First-principles data

* Cs2TlInBr4 (cesium thallium indium bromide) (No. 10): DFT-r2SCAN volume 42.5 A^3/atom
* interface of Hg0.4375Zn0.5625S0.875Te0.125 with AlAs1−xSbx (x = 0.1875), strained to Ge0.90625Sn0.09375 (110): HSE06 with spin–orbit coupling barrier height for holes going from Hg0.4375Zn0.5625S0.875Te0.125 to AlAs0.8125Sb0.1875 -0.585 eV, calculated Eg(Hg0.4375Zn0.5625S0.875Te0.125) 1.274 eV, calculated Eg(AlAs0.8125Sb0.1875) 1.605 eV